Formula & Space group & Functional & Remark & Result \\
\hline
Sc$_6$BN$_7$ & No. 12 & SevenNet-0 (machine-learned potential) & - & conventional cell volume (28 atoms) 299.5 Å³; volume per atom 10.70 Å³ \\
HfTiCN & No. 123 & optB88-vdW & - & unit cell volume (Z = 1) 43.84 Å³ \\
NbZrSr$_2$O$_6$ & No. 87 & MACE-MPA-0 (machine-learned potential) & - & cell volume V (Z = 2) 279.1 Å³ \\
CoRh$_4$Tb & No. 63 & PBE & - & unit-cell volume 386.6 Å³; number of atoms in the cell 24; volume per atom 16.11 Å³ \\
tetragonal Ag1 As1 Li2 Te4 & I$\bar{4}$2m & r2SCAN & - & cell volume (16 atoms) 485.3 Å³ \\
Ir$_6$FeNb & No. 187 & PET-OMat-S (machine-learned potential) & not the ground state & unit cell volume (Z = 1) 117.0 Å³; volume per atom 14.62 Å³ \\
gamma-AgI & - & r2SCAN+D3 & - & volume of the conventional unit cell 278.0 Å³; number of formula units Z 4 \\
Rh$_2$RuY$_4$ & No. 139 & r2SCAN & - & cell volume (Z = 2) 315.4 Å³ \\
SnGeSSe & No. 160 & PET-MAD-S 1.6 (machine-learned potential) & doubtful: it relaxed to a cell whose proportions differ from the given one's by over 8% & unit cell volume (hexagonal axes) 300.4 Å³; number of formula units Z 3 \\
CH$_3$OSCl & No. 14 & r2SCAN+rVV10 & - & volume of the conventional unit cell (Z = 4) 365.4 Å³ \\
Zr$_2$LaNaO$_6$ & No. 225 & MACE-MPA-0 (machine-learned potential) & - & unit cell volume (40 atoms) 574.2 Å³ \\
Ca$_3$SiSe & No. 74 & PBEsol & - & unit cell volume 597.8 Å³; number of atoms in the cell 20 \\
Mn4Ge2CN & P-3m1 & r2SCAN & - & volume of the conventional unit cell 96.64 Å³; number of atoms in the cell 8 \\
AgRuF6 & R-3 & PBE & - & unit cell volume (hexagonal axes) 410.4 Å³; number of atoms in the cell 24; volume per atom 17.10 Å³ \\
Al4PAs3 & Pmm2 & PET-MAD-S 1.6 (machine-learned potential) & - & unit cell volume 178.5 Å³; number of atoms in the cell 8 \\
Pt$_5$CrSb & No. 123 & r2SCAN & - & unit cell volume 117.4 Å³; number of atoms in the cell 7; volume per atom 16.77 Å³ \\